Computed values

Cu$_6$OF$_{11}$ (P1) / DFT-r2SCAN / mean net atomic charge of Cu from Bader analysis: 1.45 e / mean net atomic charge of O from Bader analysis: -0.88 e / mean net atomic charge of F from Bader analysis: -0.71 e
In$_2$Sn$_2$Se$_5$ (C2/m) / r²SCAN+rVV10 / mean net atomic charge of In from Bader analysis: 1.12 e / mean net atomic charge of Sn from Bader analysis: 0.97 e / mean net atomic charge of Se from Bader analysis: -0.83 e
C$_{12}$H$_8$F$_6$O$_3$ (P$\bar{1}$) / r²SCAN+rVV10 / mean net atomic charge of C from Bader analysis: 0.53 e / mean net atomic charge of H from Bader analysis: 0.15 e / mean net atomic charge of O from Bader analysis: -1.16 e / mean net atomic charge of F from Bader analysis: -0.67 e
In2F3 (P-1) / DFT-r2SCAN / mean net atomic charge of In from Bader analysis: 1.19 e / mean net atomic charge of F from Bader analysis: -0.79 e
CeEuB$_8$ (Cmmm) / DFT-r2SCAN / mean net atomic charge of Ce from Bader analysis: 1.64 e / mean net atomic charge of Eu from Bader analysis: 1.43 e / mean net atomic charge of B from Bader analysis: -0.38 e
K2LiSrBr5 (Cmc21) / r²SCAN+rVV10 / mean net atomic charge of K from Bader analysis: 0.85 e / mean net atomic charge of Li from Bader analysis: 0.90 e / mean net atomic charge of Sr from Bader analysis: 1.58 e / mean net atomic charge of Br from Bader analysis: -0.84 e
V6FeNi (Pm-3) / DFT-r2SCAN / mean net atomic charge of V from Bader analysis: 0.50 e / mean net atomic charge of Fe from Bader analysis: -1.49 e / mean net atomic charge of Ni from Bader analysis: -1.53 e
Nb$_2$WPd (Cmmm) / DFT-r2SCAN / mean net atomic charge of Nb from Bader analysis: 0.62 e / mean net atomic charge of W from Bader analysis: -0.45 e / mean net atomic charge of Pd from Bader analysis: -0.79 e